Computed values

crystal, space group, method, calculated absolute offset of the optical energy gap from 3.1 eV [eV]
NaSr₂YSe₄, #65, derived from G0W0 with the Bethe-Salpeter equation (from r2SCAN), 0.42